{"compound": "hexagonal Rb6HgSe4", "space_group": "P6_3mc, no. 186", "method": "r2SCAN+rVV10", "shear modulus [GPa]": 8.4, "Young's modulus [GPa]": 22.0, "Poisson ratio": 0.31, "density [g/cm³]": 4.23, "hydrostatic bulk modulus [GPa]": 18.5, "universal anisotropy index": 0.56, "experimental value": "density 4.19 g/cm³ (hexagonal, directly measured density)"}
{"compound": "amorphous C31N28Si24H17 at 2.138 g/cm³", "method": "r2SCAN+rVV10", "remark": "a learned potential made the glass; this method failed its lab check; its conductivities tend to be low", "Allen-Feldman thermal conductivity (600 K) [W/(m K)]": 1.08}
{"compound": "triclinic dichloroquinacridone", "space_group": "P-1, no. 2", "method": "r2SCAN+rVV10", "shear modulus [GPa]": 9.8, "Young's modulus [GPa]": 25.3, "Poisson ratio": 0.28, "density [g/cm³]": 1.79, "hydrostatic bulk modulus [GPa]": 16.1, "universal anisotropy index": 8.7}
{"compound": "hexagonal scandium(II) oxide", "space_group": "P6_3/m, no. 176", "method": "r2SCAN", "daylight through a 10 nm film [%]": 56, "width of hyperbolic range [eV]": 0.55, "mean interband ε2 from 800 to 2500 nm": 6.6}
{"compound": "rhombohedral SrZrAs2", "space_group": "R-3m, no. 166", "system": "(10-11) surface, top layer half a layer of Sr, then As", "method": "r2SCAN+rVV10", "surface energy [J/m2]": 1.11}
{"compound": "rhombohedral La3Pt8Al", "space_group": "R3m, no. 160", "method": "r2SCAN", "mean Bader charge (La) [e]": 1.60, "mean Bader charge (Pt) [e]": -0.75, "mean Bader charge (Al) [e]": 1.19}
{"compound": "monoclinic MgCd4S3Se2", "space_group": "C2/m, no. 12", "method": "HSE06", "theoretical band gap [eV]": 0.93}
{"compound": "triclinic silver pyrotungstate", "space_group": "P-1, no. 2", "method": "r2SCAN", "energy above hull [meV/atom]": 0.0, "cohesive energy [eV/atom]": 5.52, "density [g/cm³]": 7.68, "formation energy with spin-orbit coupling [eV/atom]": -1.734}
{"compound": "orthorhombic La4AcN5", "space_group": "Immm, no. 71", "method": "r2SCAN", "volume [Å³/atom]": 19.2}
{"compound": "half-Heusler ZrRhSb", "method": "HSE06", "net magnetic moment [μB/atom]": 0.00}
{"compound": "tetragonal Ca2PtIn", "space_group": "P4/mmm, no. 123", "method": "r2SCAN", "width of hyperbolic range [eV]": 0.00, "mean interband ε2 from 800 to 2500 nm": 25}
{"compound": "orthorhombic KV3F9", "space_group": "Amm2, no. 38", "method": "HSE06", "theoretical gap of one spin [eV]": 8.51}